Pt₂Ga₂Te₅ (space group P3̄m1, trigonal) | r2SCAN+rVV10 | net magnetic moment μ: 0.00 μB/atom
Ca₈In₂Si (space group Immm, orthorhombic) | r²SCAN | net magnetic moment μ: 0.14 μB/atom
Ti₂V₂Mo₃ (space group C2/m, monoclinic) | r²SCAN | net magnetic moment μ: 0.00 μB/atom
EuFCl (space group P4/nmm) | PBEsol+D3(BJ) | net magnetic moment μ: 2.33 μB/atom
BiSbCrO5 (space group P-1) | PBE+U | net magnetic moment μ: 0.38 μB/atom
CsKMnF₄ (space group I4mm, tetragonal) | r2SCAN+U | net magnetic moment μ: 0.00 μB/atom
Ba₅P₂ (space group C2/c, monoclinic) | r2SCAN+rVV10 | net magnetic moment μ: 0.28 μB/atom
Sr₂Co₂O₅ (space group C2, monoclinic) | r2SCAN+U | net magnetic moment μ: 0.00 μB/atom